Calculated properties

Q: What does r2SCAN give for GaZrSc$_2$ [No. 123]?
A: The Sc 3d orbital occupancy per atom is 1.8, the DOS-weighted average of E − E$_F$ over occupied Sc 3d states is -1.37 eV, the Zr 4d orbital occupancy per atom is 3.2, the DOS-weighted average of E − E$_F$ over occupied Zr 4d states is -1.08 eV, the Ga 4s orbital occupancy per atom is 1.3 and the DOS-weighted average of E − E$_F$ over occupied Ga 4s states is -6.50 eV.

Task: estimate the HSE06 + SOC result for electron transport in B-Ta$_2$O$_5$ [No. 15].
Answer: Seebeck coefficient at 300 K and a carrier concentration of 1e+18 cm⁻³ -716 uV/K, Seebeck coefficient at 300 K and a carrier concentration of 1e+19 cm⁻³ -518 uV/K, Seebeck coefficient at 300 K and a carrier concentration of 1e+20 cm⁻³ -323 uV/K and Seebeck coefficient at 300 K and a carrier concentration of 1e+21 cm⁻³ -147 uV/K

Task: estimate the HSE06 + SOC result for SbSe$_2$ [No. 12].
Answer: m$_e$* (lightest direction) 0.21 m_0, electron effective mass along the heaviest direction 1.0 m_0, electron DOS mass m$_{de}$ 1.0 m_0, effective DOS N$_c$ (T = 300 K) 2.7e+19 cm⁻³, hole effective mass m$_p$* 0.30 m_0 and hole effective mass along the lightest direction 0.18 m_0

Q: What does r2SCAN give for Au$_4$MgLa$_2$Ge$_3$ [No. 115]?
A: The size of the Mg NMR quadrupolar coupling C$_Q$ is 3.97 MHz and the max. NQR freq. (Mg) is 1.19 MHz.

Task: estimate the HSE06 result for the C vacancy in α-Al$_4$SiC$_4$ (2b site (1/3, 2/3, 0.98)) (remark: further charges may be stable).
Answer: (2+/+) thermodynamic transition level above the valence band edge 1.44 eV, (2+/+) thermodynamic transition level below the conduction band edge 0.50 eV, (+/0) thermodynamic transition level above the valence band edge 1.58 eV and (+/0) thermodynamic transition level below the conduction band edge 0.35 eV

Q: What does r2SCAN give for PtIr$_2$Mg$_6$ [No. 164]?
A: The 5d-projected local density of states at the Fermi level per eV per iridium atom is 0.21 and the 5d-projected local density of states at the Fermi level per eV per platinum atom is 0.066.

Q: What does HSE06 give for AgPtZr$_4$ [No. 123]?
A: The density of states N(E) averaged over approximately E$_F$ ± 0.2 eV is 0.425 states/eV per atom.

Task: estimate the r2SCAN result for AlCuPdBa [No. 160].
Answer: bulk modulus K 57 GPa